Calculated properties

TaRuAs in F-43m, conduction-band electrons by r2SCAN with spin–orbit coupling (remark: The undoped crystal's own electrons and holes change the coefficient by 10 μV/K or more up to 10¹⁸ per cm³ at 900 K, and the second set's often at heavier doping and lower temperature too. Those values hang on the gap, and on giving electrons and holes the same relaxation time. r2SCAN usually makes a gap too narrow. HSE06 gives these bands a gap of 1.32 eV) -> Seebeck coefficient α for a doping density of 1e+18/cm³ at 300 K -453 uV/K, Seebeck coefficient α for a doping density of 1e+19/cm³ at 300 K -261 uV/K, Seebeck coefficient α for a doping density of 1e+20/cm³ at 300 K -103 uV/K, Seebeck coefficient α for a doping density of 1e+21/cm³ at 300 K -51 uV/K
BaAg3Si in P4/nmm by r2SCAN meta-GGA -> CIELAB lightness L* 79, CIE 1976 a* coordinate -1, colour coordinate b* 4, C* value in CIELAB color space 5
NiPtGa4 in P4/mmm by r2SCAN meta-GGA -> CIELAB lightness L* 78, CIE 1976 a* coordinate 11, colour coordinate b* 9, C* value in CIELAB color space 14
Li3AuGa2 in I41/amd by r2SCAN meta-GGA -> spectral width of the indefinite-permittivity range 0.00 eV, average interband dielectric loss factor ε″ over the 800–2500 nm band 29
Ta6Cu8Be15 in Fm-3m by r2SCAN meta-GGA -> imaginary part of the interband dielectric function at 3 eV 17, imaginary part of the interband dielectric function at 5 eV 7.7
HfTaAl2 in P4/mmm by r2SCAN meta-GGA -> average volume per atom 17.5 Å3/atom
CrCo in Pmma, (001) surface plane, t_film = 12.9 Å by r2SCAN meta-GGA -> ⟨dNN⟩ 2.394 Å, slab thickness d between the centres of the outermost atoms 11.21 Å, shortest nearest-neighbor distance 2.343 Å
Cd2HgS3 in Imm2 by r2SCAN meta-GGA -> θD^el 193.7 K
Zr3GeO8 in I-42m, substitutional Al on the Zr site, Wyckoff position 4d (0, 0.5, 0.25), growth conditions most favorable for the defect by r2SCAN with HSE06 band edges (remark: further charges may be stable) -> formation energy at the VBM for charge state +2 0.46 eV, formation energy at the VBM for charge state +1 1.45 eV, formation energy at the VBM for charge state -1 3.30 eV
Ni3B in Cmcm by r2SCAN meta-GGA -> stiffness matrix element C44 75.1 GPa, stiffness matrix element C55 145 GPa, stiffness matrix element C66 108 GPa
Se52Ge26S22 glass by r2SCAN+rVV10 (remark: a learned potential made the glass; its conductivities tend to be high) -> amorphous limit of thermal conductivity (Cahill–Pohl) at 300 K 0.25 W m-1 K-1, κ_min (Cahill-Pohl, high-T limit) 0.26 W m-1 K-1, vL 2.16 km s⁻¹, transverse sound velocity 1.17 km s⁻¹
Na3AgH4 in Pmn21 by r2SCAN shifted to the HSE06 gap -> long-wavelength refractive index 1.86, ε∞ 3.47, refractive index at a wavelength of 589 nm 1.95, birefringence Δn at long wavelengths 0.013, birefringence at a wavelength of 589 nm 0.018, Abbe number Vd 13
TaW in Imma by r2SCAN meta-GGA -> optical dielectric constant (real part, 633 nm) -1.3, Im(ε) at 633 nm 21
TiMo2AlC2 MAX phase by r2SCAN meta-GGA -> average on-site harmonic force constant for titanium 285 N/m, average on-site harmonic force constant for molybdenum 262 N/m, average on-site harmonic force constant for aluminum 111 N/m, average on-site harmonic force constant for carbon 280 N/m
Ga6AlN3As4 in Imm2 by HSE06 hybrid DFT -> theoretical bandgap energy 0.42 eV
AsP in C2/m by r2SCAN+rVV10 -> energy of exfoliation 26.5 meV Å⁻², E_exf 105 meV per atom, ionization potential (IP) of the isolated layer 5.08 eV, electron affinity of the monolayer 4.00 eV, geometric thickness of one layer (without vdW radii) 2.35 Å